Within r2SCAN meta-GGA, La2Ni4Sn3Sb in P-4m2 is found to have a density of 8.09 g/cm³.
Ti3MoFe4 in Im-3m was studied in r2SCAN meta-GGA, where its density equals 7.09 g/cm³, its energy above competing phases equals 118 meV/atom, its cohesive energy equals 4.88 eV/atom and its states at Fermi level equals 0.71 per eV per atom.
Within r2SCAN meta-GGA, BaIrSi3 in I4mm is found to have a density of 7.09 g/cm³, an energy above competing phases of 66 meV/atom, a cohesive energy of 5.19 eV/atom and a states at Fermi level of 0.34 per eV per atom.
As31Ge30Se39 glass was studied in r²SCAN+rVV10 (remark: a learned potential made the glass), where its density equals 4.618 g/cm³, its Young's modulus equals 26.509 GPa, its mean coordination equals 2.897, its mean bond length equals 2.444 Å and its formation energy equals -0.056 eV/atom.
Tm6GaSb2 in P-62m was studied in r2SCAN meta-GGA, where its density equals 9.34 g/cm³, its energy above competing phases equals 23 meV/atom and its states at Fermi level equals 0.81 per eV per atom.
Within DFT (PBEsol), MgMo2N3 in P6_3/mmc is found to have a density of 7.37 g/cm³, an energy above competing phases of 46 meV/atom and a states at Fermi level of 0.21 per eV per atom.
LiEr3Ir2 in P4/mmm was studied in r2SCAN meta-GGA, where its density equals 11.55 g/cm³, its energy above competing phases equals 120 meV/atom and its states at Fermi level equals 0.66 per eV per atom.
MnCrSiO4 in Pnma was studied in r²SCAN+U, where its density equals 4.15 g/cm³.
Within r2SCAN meta-GGA, Fe5As in Cmmm is found to have a density of 7.97 g/cm³.
Within r2SCAN meta-GGA, FeRuP8 in C2 is found to have a density of 4.40 g/cm³, an energy above competing phases of 25 meV/atom and a cohesive energy of 4.22 eV/atom.
Within r2SCAN meta-GGA, HfZrTa2N6 in Amm2 is found to have a density of 10.71 g/cm³, an energy above competing phases of 18 meV/atom, a cohesive energy of 7.19 eV/atom and a states at Fermi level of 0.03 per eV per atom.
As7Se60S33 glass was studied in r²SCAN+rVV10 (remark: a learned potential made the glass), where its density equals 3.48 g/cm³.
Within r2SCAN meta-GGA, Mn2BiAs in Pnma is found to have a density of 7.82 g/cm³, an energy above competing phases of 88 meV/atom, a cohesive energy of 3.09 eV/atom and a states at Fermi level of 0.41 per eV per atom.
Within r²SCAN+rVV10, amorphous Ge27In18Se29Te26 (remark: a learned potential made the glass) is found to have a density of 5.324 g/cm³, a Young's modulus of 28.083 GPa, a mean coordination of 3.210, a mean bond length of 2.681 Å and a formation energy of -0.213 eV/atom.
Within r2SCAN meta-GGA, AlZrV2O6 in R3 is found to have a density of 5.05 g/cm³, an energy above competing phases of 95 meV/atom and a cohesive energy of 6.58 eV/atom.
CsTa12Ge3C6Se6 in P-62m was studied in r2SCAN meta-GGA, where its density equals 9.88 g/cm³, its energy above competing phases equals -8 meV/atom, its cohesive energy equals 6.81 eV/atom and its states at Fermi level equals 0.26 per eV per atom.